{"compound": "Zr2MoIn", "space_group": "P4/mmm", "method": "PET-OMat-S (machine-learned potential)", "unit cell volume (Z = 1) [Å³]": 82.81}
{"compound": "HgO (mercury monoxide)", "space_group": "P3121", "method": "revPBE", "unit cell volume (6 atoms) [Å³]": 99.62, "volume per atom [Å³]": 16.60}